Simulation summary

When monoclinic Sc3Am(BO3)4 [C2] is calculated with r2SCAN, the distance to the next valence band of its spin is 0.03 eV and the distance to the valence top of the other spin is 1.26 eV.